DFT results

monoclinic GaCl2I (space group #12)
functional: HSE06+D3
cell volume: 591.5 Å³
number of atoms in the cell: 16

cubic MgY3C (magnesium yttrium carbide) (space group #221)
functional: LDA
volume of the conventional unit cell: 116.1 Å³
number of atoms in the cell: 5
volume per atom: 23.22 Å³